Calculated properties

crystal & space group & system & theory & remark & result \\
\hline
MgHfRuRh & F-43m & - & DFT (PBEsol) & - & atomic volume 15.6 Å³/atom \\
ordered Ta$_{0.9375}$Nb$_{0.0625}$ & Cmmm & titanium substituting for tantalum (site 2 of 7), substitution level 1/45 & optB88-vdW & doubtful: it includes the strain energy of another functional's geometry & substitution energy E$_{sub}$ 0.16 eV \\
RbRu2O8 & R-3m & - & r2SCAN meta-GGA & - & atomic volume 17.4 Å³/atom \\
BaPt$_4$As$_6$ & C2/c & - & r2SCAN meta-GGA & - & effective LO phonon energy ħω_LO 18 meV \\